First-principles data

Within PET-MAD-S 1.6+D3(BJ) (machine-learned potential), tetragonal perovskite SrHfO3 is found to have a unit cell volume of 270.8 Å³ and a number of formula units Z of 4.